{"compound": "Bi2Se2S", "space_group": "R3m", "system": "substitutional Pb on the Bi site, Wyckoff 3a (0, 0, 0.2), at the chemical potential limit that most favors the defect", "method": "r²SCAN+rVV10 with HSE06 band edges", "ΔHf (EF = E_VBM + Eg/2) [eV]": 0.17}
{"compound": "epsilon-bismuth sesquioxide", "system": "substitutional Pb on the Bi site, optimal growth conditions for forming the defect", "method": "r²SCAN with HSE06 band edges", "remark": "further charges may be stable", "ΔHf (EF = E_VBM + Eg/2) [eV]": 0.41}
{"compound": "gallium(III) iodate (Ga(IO3)3)", "space_group": "P6_3", "system": "interstitial Li atom, μi fixed by the host's decomposition phases", "method": "r²SCAN with HSE06 band edges", "remark": "further charges may be stable", "ΔHf (EF = E_VBM + Eg/2) [eV]": 0.06}
{"compound": "ordered MgTe0.5Se0.5", "space_group": "P3m1", "system": "substitutional N on the Se site, optimal growth conditions for forming the defect", "method": "r²SCAN+rVV10 with HSE06 band edges", "remark": "further charges may be stable", "ΔHf (EF = E_VBM + Eg/2) [eV]": 1.40}
{"compound": "zinc orthosilicate phase III", "system": "substitutional F on the O site, 8d (0.16, 0.55, 0.8), at the defect's most favourable chemical potentials", "method": "r²SCAN with HSE06 band edges", "remark": "further charges may be stable", "ΔHf (EF = E_VBM + Eg/2) [eV]": -0.03}
{"compound": "KZn2(BO3)Cl2", "space_group": "R32", "system": "Cl-on-O antisite, optimal growth conditions for forming the defect", "method": "r²SCAN with HSE06 band edges", "ΔHf (EF = E_VBM + Eg/2) [eV]": 1.62}
{"compound": "zincblende zinc monoselenide", "system": "substitutional Mo on the Zn site, optimal growth conditions for forming the defect", "method": "r²SCAN with HSE06 band edges", "ΔHf (EF = E_VBM + Eg/2) [eV]": 2.46}
{"compound": "Cs2RbInP2", "space_group": "Ibam", "system": "substitutional Ba on the Cs site, optimal growth conditions for forming the defect", "method": "r²SCAN+rVV10 with HSE06 band edges", "ΔHf (EF = E_VBM + Eg/2) [eV]": 0.58}